According to r²SCAN, U2ZrN3 (No. 164) has a maximum magnetic moment on an individual atom of 1.56 μB, a magnetization of 0.00 T, an abs((N_↑ − N_↓)/(N_↑ + N_↓)) at EF of 0.00 % and a min(E_non-FM) − EFM of -29 meV per magnetic atom.
At the r²SCAN level, Na4ReN3 (No. 9) shows a C44 of 20.1 GPa, a C55 of 20.4 GPa, a C66 of 18.5 GPa, a C15 of 10.6 GPa, a C25 of 6.5 GPa and a C35 of 0.1 GPa.
According to r²SCAN+rVV10, C8H12N2NiO4S2 (No. 4) has an n-type DOS effective mass of 15 m_0, a CB effective density of states at 300 K of 1.5e+21 per cm³, a separation between the lowest conduction band and the next one of the same spin of 0.00 eV, an energy separation to the opposite-spin conduction band minimum of 0.57 eV, a mh* of 4.7 m_0 and an intralayer hole effective mass of 5.9 m_0.
According to r²SCAN shifted to the HSE06 gap, YPdTeO6 (P-31c) has a static refractive index n(0) of 2.14, an ε∞ of 4.56, a refractive index at a wavelength of 589 nm of 2.31, a long-wavelength birefringence of 0.231, a Δn at 589 nm of 0.370 and an E_onset (direct absorption, α = 1/μm) of 2.24 eV.
At the r²SCAN level, RhPd3Ge2 (No. 26) shows a mean Bader effective charge QB of Rh of -0.21 e, a mean Bader effective charge QB of Pd of -0.25 e and a mean Bader effective charge QB of Ge of 0.48 e.
At the r²SCAN level, Mo3B2 (No. 127) shows an energy below which phonons contribute half of the electrical resistivity at 77 K of 22 meV.
At the r²SCAN+rVV10 level, C6H9NO5S (No. 4) shows a principal component of the electric field gradient at the nitrogen site of 2.57 ×10²¹ V/m², a quadrupole asymmetry parameter for nitrogen of 0.17, a magnitude of e²qQ/h at the N site of 1.27 MHz, a frequency of the uppermost N NQR line of 1.00 MHz, a principal component of the electric field gradient at the sulfur site of 5.48 ×10²¹ V/m² and a quadrupole asymmetry parameter for sulfur of 0.28.
At the r²SCAN level, NiPtIn4 (No. 123) shows a hyperbolic window width of 0.00 eV and an average interband contribution to Im(ε) in the 800–2500 nm range of 21.
At the r²SCAN+U+rVV10 level, MnGeTeO6 (No. 4) shows a ρ of 6.07 g/cm3 and an E_compound − E_competing phases of 45 meV atom⁻¹.
At the r²SCAN+SOC level, CoNi2Pt8 (No. 12) shows a magnetic polarization J (spin only) of 0.50 T.
According to r²SCAN, Ti3CoAl3Si2 (P-62m) has an interband part of Im ε(ω) at a photon energy of 3 eV of 16 and an interband part of Im ε(ω) at a photon energy of 5 eV of 12.
At the r²SCAN level, beta-TeO3(21-31) shows a specific surface energy of 1.32 J m⁻².
At the r²SCAN level, Hf3ZrAl8 (No. 160) shows an interband part of Im ε(ω) at a photon energy of 3 eV of 17 and an interband part of Im ε(ω) at a photon energy of 5 eV of 12.
According to r²SCAN+rVV10, Sr2SeS (No. 166) (T = 600 K) has a 50% thermal conductivity accumulation frequency at 100 nm grain size of 74 cm-1 and a 90% thermal conductivity accumulation frequency at 100 nm grain size of 124 cm-1.
According to r²SCAN, HfZrInC (No. 164) has an unscreened intraband plasma energy of 3.98 eV, an unscreened plasma energy (minimum over polarisation directions) of 1.85 eV, a lowest plasmon energy of 14.97 eV, a total solar absorptance of an opaque surface of 48 %, a visible light transmittance of a 10 nm film of 25 % and a hyperbolic window width of 0.00 eV.
According to r²SCAN, NbRh2Pt (No. 123) has a calculated energy band gap of 0.00 eV.